Calculated properties

| Compound | Symmetry | Theory | Remark | Result |
|---|---|---|---|---|
| Ba₂ZnTe₂F₂ | P-4m2 | r²SCAN+rVV10 | - | bulk modulus 47 GPa |
| YAu₂Al | Fm-3m | RPA@r²SCAN | doubtful: it includes the strain energy of another functional's geometry | formation energy -0.72 eV per atom |
| YNiBiO | P4/nmm | r²SCAN | - | calculated band gap 0.00 eV |
| amorphous Zn₀.₄₆In₀.₃₂Ga₀.₂₂Ox | - | r²SCAN+rVV10 | a learned potential made the glass; this method failed its lab check; its conductivities tend to be low | Allen-Feldman thermal conductivity at 300 K 0.767 W/(m K); thermal diffusivity at 300 K 0.295 mm²/s |